Simulation summary

Crystal & Symmetry & Functional & Spectral position of the reflectivity minimum [nm] & Reflectivity at the bottom of the spectral dip [%] \\
\hline
TiNiIrGa & I$\bar{4}$m2 & r2SCAN & 410 & 50 \\